Calculated properties

According to r2SCAN, hexagonal In2AuAgO4 (P-6m2, hexagonal) has a bulk/shear modulus ratio of 4.00, a longitudinal wave velocity of 4.59 km s⁻¹, a transverse wave speed c_T of 1.99 km s⁻¹, a mean sound velocity v_m of 2.25 km s⁻¹, a Θ_D of 273 K and a minimum lattice thermal conductivity κ_min of 0.79 W m-1 K-1.
At the r2SCAN level, Y2Ag3SnSe6 (C2/m) shows an average volume of silver atoms by Bader partitioning of 19.8 Å^3, an average volume of yttrium atoms by Bader partitioning of 15.2 Å^3, an average volume of tin atoms by Bader partitioning of 20.6 Å^3 and an average volume of selenium atoms by Bader partitioning of 29.4 Å^3.
According to r²SCAN with HSE06 band edges, a K atom occupying a Ba lattice site (K(Ba)) in palmierite-type barium orthophosphate (6c site (0, 0, 0.21), most favorable growth conditions for this defect) (remark: further charges may be stable) has a ΔH_f (E_F = E_VBM + E_g/2) of -1.42 eV.
According to PBEsol, tetragonal Li2GeMoN4 (I-4, tetragonal) (+2% biaxial strain parallel to (001)) has an elastic strain energy of 2.827 meV/atom and a mean biaxial stress (tension positive) of 1.878 GPa.